Calculated properties

At the r2SCAN level, La3FeSn (space group P4mm) (remark: metallic, and in good metals electrons carry most of the heat) shows a longitudinal sound speed of 3.56 km/s, a transverse sound speed of 2.00 km/s, a mean sound speed of 2.23 km/s, a Debye temperature of 216 K and a minimum lattice thermal conductivity of 0.45 W/(m K).